First-principles data

compound	space group	system	functional	result
AuCrS2	R-3m	(10-11) surface, ending in half a plane of Cr over S, from the bulk band edges	HSE	surface ionization energy 4.69 eV
Sc₃TiO₆	P1̄	-	r2SCAN+U	elastic constant (C11) 268 GPa; elastic constant (C12) 154 GPa; elastic constant (C13) 147 GPa; elastic constant (C22) 268 GPa; elastic constant (C23) 128 GPa; elastic constant (C33) 276 GPa